Calculated properties

* AgLaYZn [F4̄3m]: MACE-MPA-0 (machine-learned potential) conventional cell volume (Z = 4) 411.4 Å³
* Al₅Rh [I4/mcm]: HSEsol volume of the conventional unit cell 387.9 Å³, number of formula units Z 4
* TaTiW₂ [P3̄m1]: PET-OMAD-S (machine-learned potential) cell volume (12 atoms) 193.5 Å³, volume per atom 16.12 Å³
* C₈Sc₃V₆ [P31m]: r2SCAN unit cell volume 179.0 Å³, number of atoms in the cell 17
* Ag₃Ba₂PdZn₄ [C222]: PBEsol cell volume V (20 atoms) 435.4 Å³
* CsAmSe2 [R-3m]: r2SCAN+rVV10 cell volume (hexagonal axes) 403.6 Å³, number of formula units Z 3, volume per atom 33.63 Å³
* MgSe₄Te₂Zn₅ [Cm]: MACE-MPA-0+D3(BJ) (machine-learned potential) volume of the conventional unit cell 604.9 Å³, number of atoms in the cell 24
* PbS₂ [P6₃mc]: LDA (remark: doubtful: it relaxed to a cell whose proportions differ from the given one's by over 8%) cell volume (Z = 2) 132.1 Å³, volume per atom 22.02 Å³
* NiRh₃Zr₈ [P422]: PBEsol unit cell volume 225.7 Å³, number of formula units Z 1, volume per atom 18.81 Å³
* O₆ScY₃ [R3]: MACE-MPA-0 (machine-learned potential) cell volume V (hexagonal axes) 457.2 Å³, number of formula units Z 3, volume per atom 15.24 Å³
* Co₃Ge₂Ni₃Si₄ [Pm]: r2SCAN unit cell volume 140.2 Å³, number of atoms in the cell 12
* HfMn₄Sn [F4̄3m]: r2SCAN conventional cell volume (Z = 4) 379.4 Å³
* In2S3 [I41/amd]: r2SCANh unit cell volume (Z = 16) 1910 Å³, volume per atom 23.87 Å³
* Sc2IrGe2 [P4/mbm]: r2SCAN volume of the conventional unit cell 173.1 Å³, number of formula units Z 2, volume per atom 17.31 Å³
* Al₄AsP₃ [Cm]: GFN1-xTB (tight binding) unit cell volume (16 atoms) 342.9 Å³
* Ba₂InRh₂ [C2/c]: r2SCAN unit cell volume (20 atoms) 538.6 Å³
* AsIrTe [P2₁3]: r2SCAN cell volume V (12 atoms) 238.8 Å³, volume per atom 19.90 Å³
* C10H12F6NO2P [P-1]: r2SCAN+rVV10 unit cell volume (64 atoms) 584.3 Å³
* α-Ge₃N₄: PET-OMat-S (machine-learned potential) unit cell volume 357.6 Å³, number of atoms in the cell 28
* Ba₃Se₉Ta₂ [P2₁/c]: r2SCAN0 unit cell volume (Z = 4) 1628 Å³
* Zr2SiGeO8 [I-4m2]: LDA unit cell volume 266.7 Å³, number of formula units Z 2, volume per atom 11.11 Å³
* CdO₄Sr₃ [Pm3̄m]: MACE-MPA-0 (machine-learned potential) unit cell volume (Z = 1) 132.3 Å³
* TaCo2B [Pnma]: r2SCAN cell volume V 168.5 Å³, number of formula units Z 4
* Sb2F7 [P21/m]: r2SCAN+rVV10 cell volume 532.1 Å³, number of atoms in the cell 36, volume per atom 14.78 Å³
* Ag2SiSSe2 [Cmc21]: PET-OMAD-S (machine-learned potential) volume of the unit cell 539.4 Å³, number of atoms in the cell 24
* rhombohedral BaCeO₃ [R3̄c]: MACE-MPA-0 (machine-learned potential) cell volume (hexagonal axes, 30 atoms) 525.5 Å³, volume per atom 17.52 Å³
* BrOSb [P4/nmm]: SevenNet-l3i5+D3(BJ) (machine-learned potential) cell volume V (Z = 2) 120.1 Å³, volume per atom 20.02 Å³
* Ag₂HfIrO₅ [Pmn2₁]: r2SCAN volume of the unit cell 931.7 Å³, number of atoms in the cell 72, volume per atom 12.94 Å³
* GeRu₄Si₃ [R3]: PET-OMat-S (machine-learned potential) cell volume (hexagonal axes) 326.7 Å³, number of formula units Z 3, volume per atom 13.61 Å³
* AuO₄Ta [P2/c]: PBE unit cell volume (Z = 2) 155.2 Å³
* GaO₂Y [P3m1]: r2SCAN conventional cell volume (Z = 18) 1028 Å³
* CdO₆SbTa [F4̄3m]: LDA+U unit cell volume (Z = 4) 470.1 Å³